DFT results

La2Mg2Ru (space group C2/c)
functional: DFT-r2SCAN
color coordinate L*: 78
color coordinate a*: 0.00
color parameter b*: -2
chroma (C*ab): 2

ZrIr2Pd (space group P4/mmm), neutral Pd vacancy (V_Pd), 32-site supercell
functional: HSEsol
average DOS within approximately ±0.4 eV of the Fermi level: 0.553 states/eV per atom

ordered CuIn0.4Ga0.5Al0.1S2 (space group P1)
functional: DFT-r2SCAN
crystallographic density Dx: 4.48 g/cm³
E_hull (compound itself excluded from the hull): 5 meV atom⁻¹
cohesive energy (E_coh): 3.84 eV/atom

PbBi30TcSe40S8 (space group P1)
functional: r2SCAN+rVV10
remark: the magnetic order is undecided
max. atomic moment: 1.97 μB
energy by which FM order is favored over the best competing order: 0.0 meV per magnetic atom